Task: estimate the HSE06 hybrid DFT result for monoclinic Li5SbO5 in C2/m.
Answer: unit cell volume 212.3 Å³, number of atoms in the cell 22 and volume per atom 9.652 Å³

Q: What does MACE-MPA-0 (machine-learned potential) give for trigonal Zn3SSeTe in P3m1?
A: The unit cell volume (Z = 1) is 146.6 Å³ and the volume per atom is 24.43 Å³.

Q: What does r²SCAN+rVV10 give for monoclinic Zr3TeSe5 in Cm?
A: The unit cell volume is 482.6 Å³ and the number of atoms in the cell is 18.

Q: What does r²SCAN+rVV10 give for cubic Ag3MoSe4 in P-43m?
A: The unit cell volume (Z = 1) is 231.8 Å³.